Cs3TaS2Se2 in No. 42 by EV93 → electron effective mass 1.07 m_e
C11H10Cl2CuIN2S2 in No. 2 by r2SCAN+rVV10 → electron effective mass 39.00 m_e